Calculated properties

r2SCAN+U predicts that Cu2Ni7O12 (C2/m) has a maximal altermagnetic spin-splitting energy of 0.31 eV, an average altermagnetic spin splitting of 0.062 eV and an altermagnetic (AM) stabilisation energy ΔE = min(E$_{non}$-AM) − min(E$_{AM}$) of 0.8 meV per magnetic atom.